Computed values

| compound | space group | method | remark | magnetic moment per formula unit [μB] |
|---|---|---|---|---|
| Li3Nb6O11 | P-3m1 | r2SCAN | the magnetic order is undecided | 3.0 |
| Mo2IrCo | P3m1 | r2SCAN | another spin order may be lower | 1.35 |
| SrLaSc3RuSn2 | P4/mmm | r2SCAN | - | 0.83 |
| Li<sub>2</sub>AgPbF<sub>8</sub> | Cmmm, #65 | r2SCAN | - | 0.00 |
| Sc<sub>3</sub>SiSe<sub>2</sub> | Immm, #71 | r2SCAN | - | 0.00 |
| CdI2 | R-3m | r²SCAN+rVV10 | - | 0.00 |
| Y<sub>2</sub>CoGe<sub>4</sub> | Amm2, #38 | r2SCAN | - | 0.00 |
| CrSi<sub>3</sub> | C2/m, #12 | r2SCAN | - | 0.00 |
| Be<sub>2</sub>BrF<sub>3</sub> | P2<sub>1</sub>, #4 | r2SCAN | - | 0.00 |
| Fe2CoNi | Cmmm | PBEsol | another spin order may be lower | 7.32 |
| Ba<sub>3</sub>NiTe<sub>4</sub> | Pmmn, #59 | r2SCAN | - | 0.00 |
| Ti<sub>3</sub>SnO<sub>8</sub> | Immm, #71 | r²SCAN+U | - | 0.00 |
| C3 Cs1 Cu1 N6 Th1 | P6_3 | r²SCANh | - | 0.00 |
| CaGa2BiAs | P21/m | r²SCAN+rVV10 | - | 0.00 |
| Cr<sub>4</sub>SnS<sub>8</sub> | F-43m, #216 | PBEsol | other calculations of this phase find no net moment | 11.46 |
| WOSe | Pbca | r²SCAN+rVV10 | - | 0.00 |
| RuMn3O8 | Pm | PBE | not the ground state; doubtful | 7.00 |
| SrMgNi<sub>2</sub> | Pmma, #51 | r2SCAN | - | 0.00 |
| CrNbCN | R3m, #160 | optB88-vdW | another spin order may be lower | 1.85 |
| RhCo<sub>2</sub>Sn | P4/mmm, #123 | r²SCAN+rVV10 | another spin order may be lower | 3.55 |
| MgCl2 | Cmce | vdW-DF-cx | - | 0.00 |
| La<sub>2</sub>Pa<sub>2</sub>O<sub>7</sub> | Fd-3m, #227 | r2SCAN | - | 0.00 |
| MnHg<sub>2</sub>Ga<sub>2</sub> | Fmmm, #69 | PBEsol | not the ground state | 1.03 |
| A15 Nb<sub>3</sub>Ga | - | r2SCAN | - | 0.00 |
| Sc<sub>2</sub>MgCo | P4/mmm, #123 | r2SCAN | - | 1.0 |
| LuNi5 | P6/mmm | LDA | - | 0.80 |
| Zr<sub>5</sub>Se<sub>2</sub>S<sub>4</sub> | C2/m, #12 | r2SCAN | - | 0.00 |
| ErHgSn | P6<sub>3</sub>/mmc, #194 | r2SCAN | 4f moments left out | 0.00 |
| La<sub>2</sub>CuNiO<sub>6</sub> | R-3, #148 | r²SCAN+U | - | 1.0 |
| MgMnSSe | Pmm2 | PW91+U | not the ground state | 5.0 |
| Cu2Sc2O5 | Pna21 | r²SCAN+U | - | 0.00 |
| Co2NbAl | Cmcm | r2SCAN | - | 2.0 |